compound & symmetry & system & theory & result \\
\hline
KTlAsSe$_3$ & Pmmn & - & r2SCAN+rVV10 & daylight through a 10 nm film 67 %; width of hyperbolic range 1.26 eV; mean interband ε2 from 800 to 2500 nm 1.4 \\
Nb3N2 & P63/mmc & - & r2SCAN+rVV10 & net magnetic moment 0.00 μB per atom \\
La$_5$Ag$_3$ & P6$_3$/mcm & - & DFT-r2SCAN & mean Bader basin volume (La) 29.4 Å³; mean Bader basin volume (Ag) 33.4 Å³ \\
Ba2In5Ga3 & P-4m2 & - & DFT-r2SCAN & permittivity at 633 nm (ε1) -1.0; permittivity at 633 nm (ε2) 26 \\
KTaO3 & Pm-3m & +0.5% uniaxial strain along [110] & DFT-PBEsol & lowest optical phonon at the zone centre (negative if imaginary) 70.74 cm⁻¹ \\
La2CuSnO6 & P21/m & - & DFT-HSE06 & sizes of the largest moments within atomic spheres (Cu) 0.70 μB \\
Mg$_4$ZnS$_4$Te & Imm2 & - & PET-MAD-S 1.6 (machine-learned potential) & lowest optical phonon at the zone centre (negative if imaginary) 54.05 cm⁻¹ \\
Bi$_2$InCrO$_6$ & P2$_1$/c & - & r2SCAN+U shifted to the HSE06 gap & refractive index at 589 nm (along b) 2.49; refractive index at 589 nm (at 45° from c) 2.51; refractive index at 589 nm (at 10° from a) 2.52 \\